crystal, symmetry, case, functional, longest distance from Sn to its first shell of neighbours [Å], mean transverse strain [%]
GePb2Si2C4Sn, No. 1, -0.5% [001] uniaxial strain, HSE06, 2.262, 0.107